First-principles data

- tungsten molybdenum nitride WMo$_2$N$_6$ in P$\bar{1}$: DFT-r2SCAN cell volume V 926.7 Å³, number of atoms in the cell 63, volume per atom 14.71 Å³
- LiCuInAlSe$_4$ in I$\bar{4}$: WC cell volume V 378.4 Å³, number of atoms in the cell 16
- MgMnRhPt in F-43m: HSEsol volume of the conventional unit cell (Z = 4) 231.7 Å³, volume per atom 14.48 Å³
- Lu-Ag compound LuAg in Pm$\bar{3}$m: DFT-r2SCAN volume of the conventional unit cell 43.94 Å³, number of formula units Z 1
- silver cadmium aluminum telluride AgCd$_2$AlTe$_4$ in I$\bar{4}$2m: r2SCAN+rVV10 unit cell volume 518.1 Å³, number of formula units Z 2
- Hf-Fe-Cu-Sn compound Hf$_3$Fe$_2$CuSn$_3$ in P$\bar{6}$2m: DFT-PBEsol unit cell volume 155.5 Å³, number of formula units Z 1
- lead palladium chloride PbPdCl$_6$ in R$\bar{3}$m: r2SCAN+rVV10 unit cell volume (hexagonal axes) 618.5 Å³, number of atoms in the cell 24
- TiSnGe2O8 in Cmmm: DFT-PBEsol conventional cell volume 248.7 Å³, number of atoms in the cell 24
- USn in P63/mmc: optB86b-vdW unit cell volume 113.8 Å³, number of formula units Z 2
- strontium magnesium zirconium oxide Sr$_4$MgZr$_3$O$_{10}$ in I$\bar{4}$m2: DFT-PBEsol conventional cell volume 607.0 Å³, number of formula units Z 2
- ZrHfS$_3$Se in P3m1: PBE+D3(BJ) cell volume 133.8 Å³, number of formula units Z 1
- BaTiS3 in P4mm: SevenNet-l3i5 (machine-learned potential) volume of the conventional unit cell 113.7 Å³, number of formula units Z 1
- hexagonal Laves phase ZrAl$_2$: HSE06+D3 cell volume 200.9 Å³, number of formula units Z 4, volume per atom 16.74 Å³
- Ni-Pd-Ag-In compound NiPdAgIn in Pmmm: DFT-HSE06 unit cell volume 62.56 Å³, number of atoms in the cell 4
- cobalt iridium hafnium silicide CoIrHf$_3$Si$_4$ in Cm: PET-OMat-S (machine-learned potential) unit cell volume (Z = 2) 284.1 Å³
- Hf-Zr-Ir-Ni compound Hf$_3$ZrIr$_4$Ni$_4$ in Cm: PET-OMat-S (machine-learned potential) unit cell volume 381.0 Å³, number of formula units Z 2
- Ca-Rh-Ir-Ga compound CaRh$_2$IrGa$_4$ in R$\bar{3}$m: DFT-r2SCAN cell volume V (hexagonal axes) 405.8 Å³, number of formula units Z 3, volume per atom 16.91 Å³
- SiGeCO$_6$ in P2: SevenNet-0+D3(BJ) (machine-learned potential) volume of the unit cell 111.4 Å³, number of atoms in the cell 9, volume per atom 12.38 Å³
- Nb-Ru compound Nb$_2$Ru$_7$ in C2/m: PET-OMat-S (machine-learned potential) unit cell volume (18 atoms) 271.7 Å³
- Bi$_2$Cd$_3$OF$_{10}$ in P1: r2SCAN+rVV10 cell volume (16 atoms) 218.1 Å³
- barium scandium nitride Ba$_2$ScN$_4$ in I4/mmm: TM cell volume 249.7 Å³, number of formula units Z 2, volume per atom 17.83 Å³
- Li3TaO4 in Pnma: DFT-r2SCAN volume of the conventional unit cell (Z = 4) 370.2 Å³, volume per atom 11.57 Å³
- calcium copper fluoride CaCuF$_5$ in P2$_1$/c: DFT-r2SCAN unit-cell volume (28 atoms) 376.9 Å³
- fergusonite YNbO$_4$: MACE-MPA-0 (machine-learned potential) unit cell volume (Z = 4) 308.8 Å³, volume per atom 12.87 Å³